Bi₂Ge₃O₉ (#176), Si dopant on a Ge site, 1 in 6 by LDA (remark: doubtful: it includes the strain energy of another functional's geometry) => substitution energy -3.6 eV
YLaSeS (#160), In dopant on an Y site, 1 in 7 by r2SCAN => substitution energy 3.3 eV
Bi4Si3O12 (I-43d), Mg substituting for Bi, 1 in 8 by MACE-MPA-0 (machine-learned potential) => substitution energy -0.9 eV
ZrHfCTe (#164), Ti dopant on a Hf site, 1 in 8 by BEEF-vdW (remark: doubtful: it includes the strain energy of another functional's geometry) => substitution energy 0.4 eV